First-principles data

PBEsol+DMFT predicts that hexagonal V4SnN2O [P-6m2, hexagonal] has a γ of 28.184 mJ/(mol K²).

PBEsol+DMFT predicts that tetragonal RePd2Co intermetallic [I4/mmm, tetragonal] (on the lattice of MnPd2Co) has a γ of 11.780 mJ/(mol K²).

PBEsol+DMFT predicts that hexagonal LiRuAs (lithium ruthenium arsenide) [P-62m, hexagonal] has a γ of 2.160 mJ/(mol K²).

PBEsol+DMFT gives orthorhombic VPt5 intermetallic [Cmmm, orthorhombic] a γ of 28.242 mJ/(mol K²).

PBEsol+DMFT predicts that Ni2AuGa [Fm-3m] has a γ of 7.140 mJ/(mol K²).

PBEsol+DMFT predicts that tetragonal RhIn2 intermetallic [P4/mmm, tetragonal] has a γ of 3.552 mJ/(mol K²).

PBEsol+DMFT predicts that monoclinic Ti3Se4 (titanium selenide) [C2/m, monoclinic] has a γ of 27.461 mJ/(mol K²).

PBEsol+DMFT predicts that Pt6Ir4AlCo [Amm2] (remark: not the ground state) has a γ of 68.64 mJ/(mol K²).

PBEsol+DMFT gives MgSc2Pd3 [P4/mmm] (+1.2% uniaxial strain along [110]) a γ of 7.098 mJ/(mol K²).

PBEsol+DMFT gives tetragonal NiCu2Al4 intermetallic [I4/mmm, tetragonal] a γ of 3.955 mJ/(mol K²).

PBEsol+DMFT gives tetragonal RuAu2O5 (ruthenium gold oxide) [I4mm, tetragonal] a γ of 5.320 mJ/(mol K²).

PBEsol+DMFT predicts that a (0001) slab of hexagonal VCo3Ni3 intermetallic [P6_3/m, hexagonal] (10.0 Å film) has a γ of 91.21 mJ/(mol K²).

PBEsol+DMFT gives rhombohedral Y3Ni3Mg2N2 (yttrium nickel magnesium nitride) [R-3m, rhombohedral] a γ of 11.22 mJ/(mol K²).

PBEsol+DMFT gives orthorhombic MgTi2O4 (magnesium titanium oxide) [Cmcm, orthorhombic] a γ of 9.156 mJ/(mol K²).

PBEsol+DMFT predicts that trigonal Nb2W4C3N3 [P3m1, trigonal] has a γ of 7.63 mJ/(mol K²).

PBEsol+DMFT gives tetragonal CrCo4Rh2Pd intermetallic [P-4m2, tetragonal] (on the lattice of CrIr4Rh2Pd) a γ of 165.36 mJ/(mol K²).

PBEsol+DMFT predicts that Ta2Fe3Al [P4/mmm] has a γ of 23.430 mJ/(mol K²).

PBEsol+DMFT gives VTi2Pt2S10 [P-3m1] (on the lattice of VSn2Pt2S10) a γ of 57.41 mJ/(mol K²).

PBEsol+DMFT gives tetragonal CoPd3Ni4 intermetallic [P4/mmm, tetragonal] a γ of 154.48 mJ/(mol K²).

PBEsol+DMFT gives a (100) slab of orthorhombic trimanganese silicide (Mn3Si) [Pmmn, orthorhombic] (8.2 Å film) a γ of 34.860 mJ/(mol K²).

PBEsol+DMFT gives trigonal VZr2S3Se3 [P3m1, trigonal] a γ of 66.942 mJ/(mol K²).

PBEsol+DMFT predicts that CoAg4Cu3 [P3m1] has a γ of 82.24 mJ/(mol K²).

PBEsol+DMFT gives half-Heusler ZrNiBi a γ of 4.644 mJ/(mol K²).

PBEsol+DMFT predicts that tetragonal W3MoGeSi7 [P4mm, tetragonal] has a γ of 1.97 mJ/(mol K²).